Simulation summary

NiZr2N2 (I4/mmm, tetragonal) was studied in DFT-r2SCAN, where its total magnetic moment equals 0.00 μB/formula unit.